Calculated properties

Crystal, Space group, System, Theory, Result
Y3Ru2Rh, Cmmm, -, DFT (r2SCAN), interband part of Im ε(ω) at a photon energy of 3 eV 9.8; interband part of Im ε(ω) at a photon energy of 5 eV 9.8
C₂Hf₄InZn, "P-6m2, No. 187", -, DFT (r2SCAN), n(In 5p) per atom summed over filled states 2.3; occupied In 5p band center relative to the Fermi level -2.59 eV; n(C 2p) per atom summed over filled states 3.3; occupied C 2p band center relative to the Fermi level -3.50 eV
AgInPtZr, "F-43m, No. 216", -, DFT (r2SCAN), n(Zr 4d) per atom summed over filled states 3.1; occupied Zr 4d band center relative to the Fermi level -2.54 eV; n(Pt 5d) per atom summed over filled states 9.0; occupied Pt 5d band center relative to the Fermi level -3.52 eV; n(Ag 4d) per atom summed over filled states 9.7; occupied Ag 4d band center relative to the Fermi level -5.54 eV
Zn₃Zr, "P6₃/mmc, No. 194", -, DFT (r2SCAN), V_zz(Zr) 4.67 ×10²¹ V/m²; asymmetry parameter of the electric field gradient at Zr 0.05; magnitude of the Zr quadrupole coupling constant 19.9 MHz; highest Zr NQR frequency 5.95 MHz; V_zz(Zn) 4.47 ×10²¹ V/m²; asymmetry parameter of the electric field gradient at Zn 0.68
As₃Ga₂In₄Sb₃, "P3m1, No. 156", "neutral Sb self-interstitial, 36-atom cell, chemical potentials of the pure elements", PET-OMat-S+D3(BJ) (machine-learned potential), ΔE_f 1.49 eV
VW2, I4/mmm, -, DFT (r2SCAN), interband part of Im ε(ω) at a photon energy of 0.5 eV 42; interband part of Im ε(ω) at a photon energy of 0.75 eV 36; interband part of Im ε(ω) at a photon energy of 1 eV 32; interband part of Im ε(ω) at a photon energy of 1.25 eV 34; interband part of Im ε(ω) at a photon energy of 1.5 eV 29; interband part of Im ε(ω) at a photon energy of 2 eV 24
Mg2SiO4, P-3m1, "Mg vacancy, site 3f at 0.5 0 0.5, in the growth that favours it most", r2SCAN with HSE06 band edges, defect formation energy with E_F halfway between the VBM and CBM 1.50 eV
Mg4PdCu2, R-3m, -, DFT (r2SCAN), "lightness (L*) 88; CIELAB a* 2; CIELAB b* (+ yellow, − blue) 6; CIELAB chroma C* 6"
C₈H₁₂F₆N₃P, "P-1, No. 2", -, r2SCAN+rVV10, NN C–H separation 1.08 Å; NN C–N separation 1.16 Å; NN P–F separation 1.61 Å
BaGeRhSn₂, "I4mm, No. 107", -, DFT (r2SCAN), n(Ba 5p) per atom summed over filled states 6.0; occupied Ba 5p band center relative to the Fermi level -13.35 eV; n(Rh 4d) per atom summed over filled states 8.5; occupied Rh 4d band center relative to the Fermi level -2.42 eV; n(Sn 5s) per atom summed over filled states 1.5; occupied Sn 5s band center relative to the Fermi level -7.09 eV
Mn₂O₇Y₂, "Fd-3m, No. 227", -, r2SCAN+U, ΔE_hull 0.0 meV per atom; D_calc 5.45 g cm⁻³
SrAl4O7, Pmn21, "(100) surface, ending in half a plane of SrO over Al, from the bulk band edges", DFT (r2SCAN), CBM depth below vacuum 1.77 eV